With r2SCAN+D3(BJ), we obtain for Se₂V [R3m, No. 160] (under an applied pressure of 4 GPa) a DOS near EF (about ±0.2 eV) of 0.248 states/eV per atom, a mean Fermi velocity ⟨vF⟩ of 1.878 10⁵ m/s, a spin polarization around the Fermi energy of -58.05 % and a maximum atom-resolved spin moment of 1.027 μ_B.
With PBEsol, we obtain for CuRh₄Sb₃Sr₂ [P-4m2, No. 115] a DOS near EF (about ±0.2 eV) of 0.643 states/eV per atom.
Calculations on Ag₂SnZn [Cmmm, No. 65] with HSE06 (remark: doubtful: it relaxed to a cell whose proportions differ from the given one's by over 8%) yield a DOS near EF (about ±0.2 eV) of 0.226 states/eV per atom and a mean Fermi velocity ⟨vF⟩ of 11.84 10⁵ m/s.
Calculations on Ge₂W [I4/mmm, No. 139] with OFR2 yield a DOS near EF (about ±0.2 eV) of 0.254 states/eV per atom and a mean Fermi velocity ⟨vF⟩ of 4.490 10⁵ m/s.
With r²SCAN, we obtain for CrTa₂ [I4/mmm, No. 139] (+1% [110] uniaxial strain, lateral dimensions fixed) a DOS near EF (about ±0.2 eV) of 1.123 states/eV per atom, a mean Fermi velocity ⟨vF⟩ of 3.795 10⁵ m/s, a ΔE vs. the undeformed cell of 1.400 meV atom⁻¹ and an applied uniaxial stress (σ > 0 for tension) of 2.697 GPa.
Calculations on a (010) slab of Hf₂N₆ScZr₃ [C2/m, No. 12] (9.6 Å thick layer) with r2SCAN+SOC yield a DOS near EF (about ±0.2 eV) of 0.406 states/eV per atom.
Calculations on PbPd₇Sb₂ [Fmmm, No. 69] with r2SCAN-L yield a DOS near EF (about ±0.2 eV) of 0.338 states/eV per atom.
With LDA, we obtain for MnNi₃Sc₂ [Cmmm, No. 65] (-0.8% uniaxial deformation along [001]) a DOS near EF (about ±0.2 eV) of 0.730 states/eV per atom, a spin polarization around the Fermi energy of -22.04 % and a maximum atom-resolved spin moment of 3.243 μ_B.
Calculations on KSe₂Sm [R-3m, No. 166] (under an applied pressure of 1.5 GPa) with WC yield a DOS near EF (about ±0.2 eV) of 1.996 states/eV per atom, a mean Fermi velocity ⟨vF⟩ of 0.572 10⁵ m/s, a spin polarization around the Fermi energy of 99.97 % and a maximum atom-resolved spin moment of 5.312 μ_B.
Calculations on Al₇Cu [C2/m, No. 12] with SCAN yield a DOS near EF (about ±0.2 eV) of 0.355 states/eV per atom.
With HSE06, we obtain for CoNiZn₂ [P4/mmm, No. 123] a DOS near EF (about ±0.2 eV) of 0.254 states/eV per atom, a spin polarization around the Fermi energy of -17.29 %, an elastic constant C11 of 80.06 GPa, an elastic constant C12 of 33.37 GPa, an elastic constant C13 of 144.1 GPa and an elastic constant C33 of 144.6 GPa.
With PBEsol, we obtain for a film with its surfaces parallel to the (11-20) planes of GaNTi₂ (~9 Å thick, indexed on the ordered crystal's axes, outermost Ti replaced by Fe) a DOS near EF (about ±0.2 eV) of 0.589 states/eV per atom, a spin polarization around the Fermi energy of -22.82 % and a maximum atom-resolved spin moment of 1.708 μ_B.
With HSE06, we obtain for CoPdRuV [Pmmm, No. 47] a DOS near EF (about ±0.2 eV) of 0.339 states/eV per atom, a mean Fermi velocity ⟨vF⟩ of 5.760 10⁵ m/s, a Voigt–Reuss–Hill shear modulus of 154.3 GPa, an aggregate Young's modulus Y (VRH) of 388.9 GPa, a Poisson's ratio from the Hill-averaged bulk and shear moduli of 0.260 and an aggregate compressional wave velocity VP of 6.734 km/s.
Calculations on Ca₃LaTe₄ [Cmmm, No. 65] (in the unit cell of Ca₃LaSe₄) with r2SCAN-L yield a DOS near EF (about ±0.2 eV) of 0.239 states/eV per atom.
With r²SCAN, we obtain for AgAl₂Co [Fm-3m, No. 225] (under an applied pressure of 2.5 GPa) a DOS near EF (about ±0.2 eV) of 0.554 states/eV per atom and a mean Fermi velocity ⟨vF⟩ of 5.381 10⁵ m/s.
Calculations on PSn₂Ti₃Zr₃ [P-62m, No. 189] with HSE06 yield a DOS near EF (about ±0.2 eV) of 0.243 states/eV per atom.
With WC, we obtain for Pt5GaP [P4/mmm] (-4.5% uniaxial strain along [110]) a DOS near EF (about ±0.2 eV) of 0.209 states/eV per atom, a ΔE vs. the undeformed cell of 36.62 meV atom⁻¹ and an applied uniaxial stress (σ > 0 for tension) of -18.24 GPa.
With HSE06, we obtain for Fe₇Pd [I4/mmm, No. 139] (in the unit cell of Fe₇Ni) a DOS near EF (about ±0.2 eV) of 0.272 states/eV per atom, a spin polarization around the Fermi energy of -23.57 % and a maximum atom-resolved spin moment of 3.074 μ_B.
Calculations on BaO₆RhSi [P312, No. 149] with PBEsol+SOC yield a DOS near EF (about ±0.2 eV) of 0.636 states/eV per atom, a maximum atom-resolved spin moment of 0.551 μ_B and a magnitude of the largest atomic orbital magnetic moment of 0.005 μ_B.
Calculations on Cu3Au-type HfIr₃ (under an applied pressure of 2 GPa) with rSCAN yield a DOS near EF (about ±0.2 eV) of 0.654 states/eV per atom and a mean Fermi velocity ⟨vF⟩ of 5.119 10⁵ m/s.
With PBEsol, we obtain for the (0001) surface of VCo2Ni [R-3m] (17.9 Å film) (remark: doubtful) a DOS near EF (about ±0.2 eV) of 0.843 states/eV per atom, a spin polarization around the Fermi energy of -41.82 % and a maximum atom-resolved spin moment of 1.056 μ_B.
Calculations on Co₃Ir₂Si₅ [P4/mmm, No. 123] with LDA yield a DOS near EF (about ±0.2 eV) of 0.718 states/eV per atom, a spin polarization around the Fermi energy of -14.18 % and a maximum atom-resolved spin moment of 0.181 μ_B.
With LDA, we obtain for InPY₂ [R-3m, No. 166] (remark: doubtful: the average over energy may be far from the value at the Fermi level itself, and can even change the other way) a DOS near EF (about ±0.2 eV) of 0.512 states/eV per atom.
With revTPSS, we obtain for CN₂Ti₃W [Imm2, No. 44] a DOS near EF (about ±0.2 eV) of 0.429 states/eV per atom.
With SCAN+rVV10, we obtain for STaTe₃Zr [P3m1, No. 156] ((0001) plane strained biaxially by -3%) a DOS near EF (about ±0.2 eV) of 0.615 states/eV per atom and an average in-plane normal stress (+ tensile, − compressive) of -2.800 GPa.
With SG4, we obtain for Al₂C₃W₅ [R-3m, No. 166] ((11-20) plane strained biaxially by -4.5%) a DOS near EF (about ±0.2 eV) of 0.601 states/eV per atom.
With BEEF-vdW, we obtain for GeInSb [Cm, No. 8] a DOS near EF (about ±0.2 eV) of 0.608 states/eV per atom and a mean Fermi velocity ⟨vF⟩ of 8.666 10⁵ m/s.
With r²SCAN, we obtain for Ba2PdAuP2 [P-6m2] (remark: doubtful: the average over energy may be far from the value at the Fermi level itself, and can even change the other way) a DOS near EF (about ±0.2 eV) of 0.192 states/eV per atom.
Calculations on a (110) slab of Co₂TaTi [P4/mmm, No. 123] (4.0 Å thick layer) with HSE06 yield a DOS near EF (about ±0.2 eV) of 0.752 states/eV per atom.
Calculations on AgTaZn₂ [P4mm, No. 99] with r²SCAN yield a DOS near EF (about ±0.2 eV) of 0.296 states/eV per atom, a mean Fermi velocity ⟨vF⟩ of 7.428 10⁵ m/s, an isotropically averaged Drude plasma energy of 5.472 eV, a ħω_p,ab of 5.956 eV, a Drude ħω_p (c-axis component) of 4.346 eV and an orientationally averaged ρλ figure of merit of 13.42 10⁻¹⁶ Ω m².
Calculations on GePV [P4/nmm, No. 129] (in the unit cell of TaGeP) with LDA yield a DOS near EF (about ±0.2 eV) of 0.396 states/eV per atom.
Calculations on Au₂Cu₃In [P-6m2, No. 187] with PBEsol yield a DOS near EF (about ±0.2 eV) of 0.283 states/eV per atom, an isotropically averaged Drude plasma energy of 7.059 eV, a ħω_p,ab of 7.006 eV, a Drude ħω_p (c-axis component) of 7.163 eV, an orientationally averaged ρλ figure of merit of 10.35 10⁻¹⁶ Ω m² and an in-plane ρλ product of 10.06 10⁻¹⁶ Ω m².